defect chalcopyrite cadmium aluminum selenide (space group I-4, tetragonal) by r2SCAN+rVV10 => BTE-calculated LTC along the a axis at room temperature using r2SCAN 4.71 W m-1 K-1, κ_lat,b (300 K, BTE, r2SCAN) 4.71 W m-1 K-1, κL,c(300 K) from DFT (r2SCAN) + phonon BTE 4.85 W m-1 K-1, mean free path above which phonons carry half of the heat at room temperature (Boltzmann transport, r²SCAN) 92.7 nm, κL (avg., isotopically pure, 300 K, r2SCAN-BTE) 4.85 W m-1 K-1, four-phonon scattering fraction for heat-carrying modes at room temperature from the Boltzmann transport equation with r2SCAN 8.6 %
hexagonal terbium indate (space group P6_3cm, hexagonal) by r²SCAN => BTE-calculated LTC along the a axis at room temperature using r2SCAN 12.36 W m-1 K-1, κ_lat,b (300 K, BTE, r2SCAN) 12.36 W m-1 K-1, κL,c(300 K) from DFT (r2SCAN) + phonon BTE 14.29 W m-1 K-1, mean free path above which phonons carry half of the heat at room temperature (Boltzmann transport, r²SCAN) 147.6 nm, κL (avg., isotopically pure, 300 K, r2SCAN-BTE) 13.01 W m-1 K-1, four-phonon scattering fraction for heat-carrying modes at room temperature from the Boltzmann transport equation with r2SCAN 3.5 %
O6Sn2Ti (space group P4_2/mnm, tetragonal) by r²SCAN => BTE-calculated LTC along the a axis at room temperature using r2SCAN 17.60 W m-1 K-1, κ_lat,b (300 K, BTE, r2SCAN) 17.60 W m-1 K-1, κL,c(300 K) from DFT (r2SCAN) + phonon BTE 21.24 W m-1 K-1, mean free path above which phonons carry half of the heat at room temperature (Boltzmann transport, r²SCAN) 62.3 nm, κL (avg., isotopically pure, 300 K, r2SCAN-BTE) 19.26 W m-1 K-1, four-phonon scattering fraction for heat-carrying modes at room temperature from the Boltzmann transport equation with r2SCAN 3.6 %
wurtzstannite copper cadmium germanium sulfide by r²SCAN => BTE-calculated LTC along the a axis at room temperature using r2SCAN 4.91 W m-1 K-1, κ_lat,b (300 K, BTE, r2SCAN) 3.88 W m-1 K-1, κL,c(300 K) from DFT (r2SCAN) + phonon BTE 4.77 W m-1 K-1, mean free path above which phonons carry half of the heat at room temperature (Boltzmann transport, r²SCAN) 147.5 nm, κL (avg., isotopically pure, 300 K, r2SCAN-BTE) 4.58 W m-1 K-1, four-phonon scattering fraction for heat-carrying modes at room temperature from the Boltzmann transport equation with r2SCAN 16.0 %
B2O5Th (space group C2/c, monoclinic) by r²SCAN => BTE-calculated LTC along the a axis at room temperature using r2SCAN 2.85 W m-1 K-1, κ_lat,b (300 K, BTE, r2SCAN) 2.12 W m-1 K-1, κL,c(300 K) from DFT (r2SCAN) + phonon BTE 1.88 W m-1 K-1, mean free path above which phonons carry half of the heat at room temperature (Boltzmann transport, r²SCAN) 14.7 nm, κL (avg., isotopically pure, 300 K, r2SCAN-BTE) 2.32 W m-1 K-1, four-phonon scattering fraction for heat-carrying modes at room temperature from the Boltzmann transport equation with r2SCAN 26.8 %
AlMnSi (space group I4mm, tetragonal) by r²SCAN => BTE-calculated LTC along the a axis at room temperature using r2SCAN 37.36 W m-1 K-1, κ_lat,b (300 K, BTE, r2SCAN) 37.36 W m-1 K-1, κL,c(300 K) from DFT (r2SCAN) + phonon BTE 32.18 W m-1 K-1, mean free path above which phonons carry half of the heat at room temperature (Boltzmann transport, r²SCAN) 29.3 nm, κL (avg., isotopically pure, 300 K, r2SCAN-BTE) 36.08 W m-1 K-1, four-phonon scattering fraction for heat-carrying modes at room temperature from the Boltzmann transport equation with r2SCAN 5.3 %
AgInTe4Zn2 (space group I-42m, tetragonal) by r2SCAN+rVV10 => BTE-calculated LTC along the a axis at room temperature using r2SCAN 3.78 W m-1 K-1, κ_lat,b (300 K, BTE, r2SCAN) 3.78 W m-1 K-1, κL,c(300 K) from DFT (r2SCAN) + phonon BTE 3.37 W m-1 K-1, mean free path above which phonons carry half of the heat at room temperature (Boltzmann transport, r²SCAN) 101.5 nm, κL (avg., isotopically pure, 300 K, r2SCAN-BTE) 3.68 W m-1 K-1, four-phonon scattering fraction for heat-carrying modes at room temperature from the Boltzmann transport equation with r2SCAN 23.1 %